CoAl(110) bonded to YB2(10−11) (aluminium diboride structure) / r2SCAN+rVV10 / work of separation: 2.98 J/m² / work of adhesion (at most twice the metal's surface energy): 2.98 J/m² / contact angle: 83 degrees / spacing: 1.81 Å